Calculated properties

Calculations on InRhF6 [C2/m] (at 300 K) with r²SCAN+rVV10 yield a cubic force at classical thermal amplitudes (% of harmonic) of 18, a four-phonon scattering as a percentage of all scattering of heat-carrying phonons of 30 and a percentage of κ_lat carried by phonon coherences of 14.
Calculations on pyrochlore Sn₂Sm₂O₇ (evaluated at temperature T = 600 K) with r²SCAN yield a cubic force at classical thermal amplitudes (% of harmonic) of 19, a four-phonon scattering as a percentage of all scattering of heat-carrying phonons of 15 and a percentage of κ_lat carried by phonon coherences of 23.
With r²SCAN, we obtain for orthorhombic Ca₂ZnO₃ (calcium zinc oxide) [Cmc2₁] (evaluated at temperature T = 300 K) a cubic force at classical thermal amplitudes (% of harmonic) of 20, a four-phonon scattering as a percentage of all scattering of heat-carrying phonons of 5 and a percentage of κ_lat carried by phonon coherences of 3.
Calculations on rock-salt CaO (evaluated at temperature T = 300 K) with r²SCAN yield a cubic force at classical thermal amplitudes (% of harmonic) of 14, a four-phonon scattering as a percentage of all scattering of heat-carrying phonons of 10 and a percentage of κ_lat carried by phonon coherences of 1.
Calculations on tetragonal CrSnVO₆ (chromium tin vanadium oxide) [P4₂nm] (evaluated at temperature T = 600 K) with r²SCAN+U yield a cubic force at classical thermal amplitudes (% of harmonic) of 19, a four-phonon scattering as a percentage of all scattering of heat-carrying phonons of 12 and a percentage of κ_lat carried by phonon coherences of 24.
With r²SCAN, we obtain for hexagonal CuY₃GeSe₇ [P6₃] (evaluated at temperature T = 300 K) a cubic force at classical thermal amplitudes (% of harmonic) of 18, a four-phonon scattering as a percentage of all scattering of heat-carrying phonons of 9 and a percentage of κ_lat carried by phonon coherences of 18.
With r²SCAN+rVV10, we obtain for monoclinic W₂SeS₃ [Pm] (evaluated at temperature T = 300 K) a cubic force at classical thermal amplitudes (% of harmonic) of 12, a four-phonon scattering as a percentage of all scattering of heat-carrying phonons of 2 and a percentage of κ_lat carried by phonon coherences of 0.00.
Calculations on stibivanite (VSb₂O₅) [C2/c] (evaluated at temperature T = 600 K) with r²SCAN+U yield a cubic force at classical thermal amplitudes (% of harmonic) of 22, a four-phonon scattering as a percentage of all scattering of heat-carrying phonons of 28 and a percentage of κ_lat carried by phonon coherences of 27.
Calculations on tetragonal Hg₂SiTe₄ [I4̄] (evaluated at temperature T = 300 K) with r²SCAN+rVV10 yield a cubic force at classical thermal amplitudes (% of harmonic) of 22, a four-phonon scattering as a percentage of all scattering of heat-carrying phonons of 16 and a percentage of κ_lat carried by phonon coherences of 5.
Calculations on monoclinic CsRbVS₃ (cesium rubidium vanadium sulfide) [C2/m] (evaluated at temperature T = 300 K) with r²SCAN+rVV10 yield a cubic force at classical thermal amplitudes (% of harmonic) of 19, a four-phonon scattering as a percentage of all scattering of heat-carrying phonons of 14 and a percentage of κ_lat carried by phonon coherences of 14.
Calculations on tetragonal MnFeS₂ (manganese iron sulfide) [P4̄m2] (evaluated at temperature T = 300 K) with r²SCAN+rVV10 yield a cubic force at classical thermal amplitudes (% of harmonic) of 21, a four-phonon scattering as a percentage of all scattering of heat-carrying phonons of 18 and a percentage of κ_lat carried by phonon coherences of 1.
With r²SCAN+U, we obtain for triclinic Bi₂FePd₃O₈ (bismuth iron palladium oxide) [P1̄] (evaluated at temperature T = 600 K) a cubic force at classical thermal amplitudes (% of harmonic) of 21, a four-phonon scattering as a percentage of all scattering of heat-carrying phonons of 13 and a percentage of κ_lat carried by phonon coherences of 16.
With r²SCAN+rVV10, we obtain for orthorhombic HgCdS₂ (mercury cadmium sulfide) [Pmn2₁] (evaluated at temperature T = 300 K) a cubic force at classical thermal amplitudes (% of harmonic) of 26, a four-phonon scattering as a percentage of all scattering of heat-carrying phonons of 37 and a percentage of κ_lat carried by phonon coherences of 13.
Calculations on orthorhombic BaGd₂ZnO₅ (barium gadolinium zinc oxide) [Pnma] (evaluated at temperature T = 300 K) with r²SCAN yield a cubic force at classical thermal amplitudes (% of harmonic) of 15, a four-phonon scattering as a percentage of all scattering of heat-carrying phonons of 12 and a percentage of κ_lat carried by phonon coherences of 19.
With r²SCAN+rVV10, we obtain for cubic BaSrAgSb (barium strontium silver antimonide) [F4̄3m] (evaluated at temperature T = 300 K) a cubic force at classical thermal amplitudes (% of harmonic) of 24, a four-phonon scattering as a percentage of all scattering of heat-carrying phonons of 14 and a percentage of κ_lat carried by phonon coherences of 10.
With r²SCAN, we obtain for trigonal BiBaSbO₆ [P3̄1c] (evaluated at temperature T = 600 K) a cubic force at classical thermal amplitudes (% of harmonic) of 20, a four-phonon scattering as a percentage of all scattering of heat-carrying phonons of 12 and a percentage of κ_lat carried by phonon coherences of 12.